Mg<sub>4</sub>P<sub>6</sub>Sb<sub>12</sub>S (I-43m, No. 217) was studied in DFT (PBEsol), where its unit cell volume (46 atoms) equals 1465 Å³.
V2MoW (Pmmm) was studied in DFT (r2SCAN), where its unit cell volume (4 atoms) equals 58.01 Å³.
Within DFT (PBE), ZrTiGeSi3 (C2) is found to have a unit cell volume of 191.3 Å³ and a number of atoms in the cell of 12.
Within DFT (PBEsol), Co<sub>3</sub>Ge<sub>2</sub> (C2/m, No. 12) is found to have a unit cell volume of 124.1 Å³, a number of formula units Z of 2 and a volume per atom of 12.41 Å³.
Within r²SCAN+rVV10, beta-gallium monosulfide (P6<sub>3</sub>/mmc, No. 194) is found to have a unit cell volume (Z = 4) of 172.2 Å³.
Within PET-OMat-S (machine-learned potential), PbSnSSe (P4/mmm, No. 123) is found to have a unit cell volume of 110.2 Å³, a number of formula units Z of 1 and a volume per atom of 27.55 Å³.
zirconium(IV) oxide (Pca2<sub>1</sub>, No. 29) was studied in rigid-ion Morse (force field), where its unit cell volume (12 atoms) equals 136.9 Å³ and its volume per atom equals 11.41 Å³.
HgHfTiAg (Cmm2, No. 35) was studied in MACE-MPA-0 (machine-learned potential), where its unit cell volume equals 157.6 Å³ and its number of atoms in the cell equals 8.
Ir<sub>7</sub>Ni<sub>5</sub> (Pmm2, No. 25) was studied in DFT (PBEsol), where its unit cell volume equals 152.3 Å³, its number of atoms in the cell equals 12 and its volume per atom equals 12.69 Å³.
cadmium metatitanate (R3c, No. 161) was studied in DFT (r2SCAN), where its unit cell volume (hexagonal axes) equals 339.3 Å³ and its number of formula units Z equals 6.
CaLaS<sub>2</sub>F (P4/nmm, No. 129) was studied in r²SCAN+SOC, where its unit cell volume (Z = 2) equals 228.7 Å³.
Within vdW-DF3-opt2, indium trifluoride (R-3c, No. 167) is found to have a unit cell volume (hexagonal axes) of 346.1 Å³ and a number of atoms in the cell of 24.
Within PET-OMAD-S (machine-learned potential), GeSn<sub>3</sub>O<sub>8</sub> (Pmmm, No. 47) is found to have a unit cell volume of 138.2 Å³ and a number of formula units Z of 1.
Within DFT (r2SCAN), rock salt burnt lime is found to have a unit cell volume of 111.1 Å³, a number of formula units Z of 4 and a volume per atom of 13.88 Å³.
Within r²SCAN+rVV10, NaSnP (P3m1, No. 156) is found to have a unit cell volume (3 atoms) of 75.99 Å³.
RbOH·H<sub>2</sub>O (Cmc2<sub>1</sub>, No. 36) was studied in DFT (r2SCAN), where its unit cell volume (24 atoms) equals 275.3 Å³ and its volume per atom equals 11.47 Å³.
Sn<sub>2</sub>CGe (Pm, No. 6) was studied in MACE-MPA-0 (machine-learned potential), where its unit cell volume equals 162.7 Å³ and its number of formula units Z equals 2.
CuMgMo<sub>2</sub>N<sub>3</sub> (P3m1, No. 156) was studied in DFT (r2SCAN), where its unit cell volume (77 atoms) equals 791.6 Å³ and its volume per atom equals 10.28 Å³.
BaSr3Pt2I2 (Pm) was studied in hybrid DFT (HSE06), where its unit cell volume equals 273.6 Å³ and its number of formula units Z equals 1.
EuRhB (I4/mmm, No. 139) was studied in DFT (PBE), where its unit cell volume equals 242.9 Å³ and its number of formula units Z equals 4.
Cu<sub>2</sub>ZnSnS<sub>2</sub>Se<sub>2</sub> (C2, No. 5) was studied in HISS, where its unit cell volume equals 343.2 Å³, its number of atoms in the cell equals 16 and its volume per atom equals 21.45 Å³.
WMoO<sub>6</sub> (P4/nmm, No. 129) was studied in DFT (r2SCAN), where its unit cell volume equals 225.3 Å³ and its number of formula units Z equals 2.
Within DFT (r2SCAN), TiGe<sub>3</sub>O<sub>8</sub> (P-4m2, No. 115) is found to have a unit cell volume of 259.1 Å³, a number of atoms in the cell of 12 and a volume per atom of 21.59 Å³.
rock salt zinc monoxide was studied in PET-MAD-S 1.6 (machine-learned potential), where its unit cell volume equals 77.49 Å³ and its number of formula units Z equals 4.
ZnHg<sub>8</sub>S<sub>3</sub>Te<sub>6</sub> (P31m, No. 157) was studied in Stillinger-Weber (force field), where its unit cell volume equals 538.8 Å³ and its number of formula units Z equals 1.
KScSe2 (R-3m) was studied in mBEEF, where its unit cell volume (hexagonal axes) equals 319.7 Å³ and its number of formula units Z equals 3.
Within PET-MAD-S 1.6 (machine-learned potential), Ge<sub>2</sub>Si (P3m1, No. 156) is found to have a unit cell volume (6 atoms) of 131.3 Å³.
CuZn2WAs4 (I-42m) was studied in MACE-MPA-0 (machine-learned potential), where its unit cell volume (Z = 2) equals 364.2 Å³.
Within DFT (PBEsol), TiNiSi<sub>2</sub> (Pmmn, No. 59) is found to have a unit cell volume of 104.5 Å³ and a number of atoms in the cell of 8.
Within DFT (r2SCAN), Co<sub>2</sub>SiGe<sub>3</sub> (Pn-3m, No. 224) is found to have a unit cell volume of 168.5 Å³, a number of formula units Z of 2 and a volume per atom of 14.04 Å³.
Within DFT (r2SCAN), LaBiO<sub>2</sub>I<sub>2</sub> (P4mm, No. 99) is found to have a unit cell volume (Z = 1) of 159.2 Å³.
Within DFT (PBEsol), ScRu2GeP (I4mm) is found to have a unit cell volume of 155.1 Å³ and a number of atoms in the cell of 10.